Ag4 Al4 Sc3 [Immm, orthorhombic] / LDA / unit cell volume (Z = 2): 381.5 Å³ / volume per atom: 17.34 Å³